{"compound": "orthorhombic perovskite ZnNaF3", "method": "DFT-HSE06", "theoretical least direct gap [eV]": 6.39, "theoretical band gap with spin-orbit coupling [eV]": 6.38}